First-principles data

Tl2PuF6 in Immm, #71 by r2SCAN+U -> site moments (Pu) 3.55 μB
SrHgUBr6 in P-31c, #163 by r2SCAN+rVV10 -> site moments (U) 1.99 μB
La2CoZnN in P4/mmm, #123 by r2SCAN meta-GGA -> site moments (Co) 1.57 μB, site moments (Zn) 0.05 μB, site moments (N) 0.16 μB
K4TlCe3Se8 in R-3m, #166 by r2SCAN+rVV10 -> site moments (Ce) 0.79 μB
C28H28CuN14 in P-1, #2 by r2SCAN+rVV10 -> site moments (Cu) 0.68 μB
Fe3InSnS2 in R-3m, #166 by r2SCAN meta-GGA -> site moments (Fe) 2.46 μB, site moments (In) -0.07 μB, site moments (Sn) -0.10 μB
CsYbInTe3 in Cmcm, #63 by r2SCAN+rVV10 -> site moments (Yb) 0.14 μB
EuCo3O6 in C2/m by r2SCAN+U -> site moments (Eu) 6.02 μB